{"formula": "CaSc2S4", "sg": "Pnma", "xc": "DFT (r2SCAN)", "electron Fröhlich coupling constant": 1.52, "electron polaron binding energy Ep [meV]": 67, "polaron-renormalized electron effective mass [m_e]": 0.93, "hole Fröhlich parameter αh": 1.71, "polaron binding energy Ep (holes) [meV]": 77, "polaron effective mass mp* (holes) [m_e]": 1.3}
{"formula": "Sr6MgTe8O22", "sg": "P1", "xc": "DFT (r2SCAN)", "E_f [eV per atom]": -1.93}
{"formula": "CsSrAcBr6", "sg": "P-31c", "xc": "r2SCAN+rVV10", "E_above_hull [meV atom⁻¹]": 102, "cohesive energy (E_coh) [eV per atom]": 3.96, "D_calc [g cm⁻³]": 3.86, "formation energy E_f calculated with spin–orbit coupling (SOC) [eV per atom]": -2.243}
{"formula": "Sc2In4Te3S5", "sg": "Pm", "xc": "DFT (LDA)", "DOS within ~0.4 eV of EF [states/eV per atom]": 0.328}
{"formula": "SrPdZn6", "sg": "P4/mmm", "xc": "DFT (r2SCAN)", "electronic density of states at the Fermi level N(EF) [per eV per atom]": 0.46}
{"formula": "MoCu2Ni", "sg": "P4/mmm", "case": "in the unit cell of MoRu2Ni", "xc": "DFT (LDA)", "total magnetic moment per atom [μB per atom]": 0.54}
{"formula": "HfRh2Co", "sg": "P4/mmm", "xc": "HSE12", "DOS within ~0.2 eV of EF [states/eV per atom]": 0.353, "spin polarization near the Fermi level [%]": -61.34, "maximum atom-resolved spin moment [μB]": 2.288}
{"formula": "platinum disulfide", "sg": "R-3m", "case": "Cr_Pt defect, Δμ at the growth limit of lowest defect ΔHf", "xc": "r2SCAN+rVV10 with HSE06 band edges", "remark": "further charges may be stable", "defect formation energy at the valence band maximum (q = +2) [eV]": 1.61, "defect formation energy at the valence band maximum (q = 0) [eV]": 1.34, "defect formation energy at the valence band maximum (q = -1) [eV]": 1.60}
{"formula": "C6H8CoO4", "sg": "P2/c", "xc": "r2SCAN+rVV10", "elastic stiffness C44 [GPa]": 4.6, "elastic stiffness C55 [GPa]": 11.5, "elastic stiffness C66 [GPa]": 18.4, "elastic stiffness C15 [GPa]": 5.3, "elastic stiffness C25 [GPa]": 1.4, "elastic stiffness C35 [GPa]": 3.7}
{"formula": "Y3ScMg4", "sg": "P4/mmm", "xc": "DFT (r2SCAN)", "Sc magnetic moment [μB]": -0.22}
{"formula": "(010)-oriented NiGe contact on (001)-oriented germanium, with aluminum substituted for germanium at the interface", "case": "sheet concentration of 1.55×10¹⁴ atoms/cm²", "xc": "hybrid DFT (HSE06)", "remark": "a lone dopant may differ; an idealized interface; the same calculation in r2SCAN failed its lab check", "n-type SBH [eV]": 0.66, "hole barrier height [eV]": 0.09}
{"formula": "Y2RuIn3", "sg": "P63/mmc", "xc": "r2SCAN+SOC", "theoretical electronic band gap [eV]": 0.00}